Simulation summary

When rock-salt calcium telluride is calculated with r2SCAN0, the lattice constant a is 6.381 Å. Experimentally, CaTe (Fm-3m) has a = 6.356 Å (NaCl type, 298 K).

We ran DFT-HSE06 on L12 PdAu3 (space group No. 221) and found that its lattice constant a is 4.071 Å.

We ran r2SCAN+rVV10 on a sheet of CaTlSCl and found that its lattice constant a is 4.033 Å, its average nearest-neighbor distance is 2.805 Å and its thickness d from the bottommost to the topmost atom is 4.813 Å.

We ran PBE+D3 on D022 TiAl3 (space group I4/mmm) and found that its lattice constant a is 3.795 Å and its length of lattice vector c is 8.496 Å. When TiAl3 (I4/mmm) is measured, a = 3.85, c = 8.59 Å (D0_22).